Computed values

crystal; symmetry; theory; remark; result
AlAs2Ga4N3; P1, triclinic; DFT-HSE06; -; "conventional cell volume 149.9 Å³; number of atoms in the cell 10; volume per atom 14.99 Å³"
GeS; Pca21, orthorhombic; rev-vdW-DF2; -; conventional cell volume (Z = 4) 170.1 Å³
LaRbS2SeTl2; P21/m, monoclinic; r2SCAN+rVV10; -; "conventional cell volume 463.7 Å³; number of atoms in the cell 14; volume per atom 33.12 Å³"
Ga3Pt2RhSc3; P-62m, hexagonal; DFT-r2SCAN; -; "conventional cell volume 152.6 Å³; number of atoms in the cell 9"
BFe; Cmcm, orthorhombic; DFT-r2SCAN; -; "conventional cell volume (8 atoms) 64.48 Å³; volume per atom 8.060 Å³"
AlNiZr2; Pmm2, orthorhombic; SCAN+rVV10; -; conventional cell volume (4 atoms) 71.27 Å³
MgZnGe2O6; R3; DFT-PBEsol; -; "conventional cell volume (hexagonal axes, 30 atoms) 295.7 Å³; volume per atom 9.857 Å³"
ThPtSi; P63mc; DFT-PBEsol; -; conventional cell volume (6 atoms) 124.2 Å³
hcp Al; P63/mmc, hexagonal; DFT-PBEsol; -; "conventional cell volume 32.65 Å³; number of atoms in the cell 2"
Br6CsIn2Rb; Cm, monoclinic; DFT-PBEsol; -; "conventional cell volume (20 atoms) 836.5 Å³; volume per atom 41.83 Å³"
PbRbTe2; I4/mcm, tetragonal; DFT-PBEsol; -; "conventional cell volume 574.4 Å³; number of atoms in the cell 16"
HgPbS2; P-4m2, tetragonal; DFT-PBE; -; "conventional cell volume 125.8 Å³; number of atoms in the cell 4; volume per atom 31.46 Å³"
HHoTe; P-6m2, hexagonal; DFT-r2SCAN; not the ground state; "conventional cell volume 58.56 Å³; number of atoms in the cell 3"
HfN6Zr5; P-6m2, hexagonal; DFT-r2SCAN; -; conventional cell volume (Z = 1) 143.8 Å³
D022 Ga3Ta; -; SevenNet-l3i5 (machine-learned potential); -; conventional cell volume (8 atoms) 128.8 Å³
AlTa2W5; Pm, monoclinic; DFT-HSE06; -; conventional cell volume (8 atoms) 129.6 Å³